DFT results

Calculations on KCoO2 (P4/nmm) with HSE06 (remark: not the ground state) yield a unit-cell volume (Z = 2) of 115.9 Å³.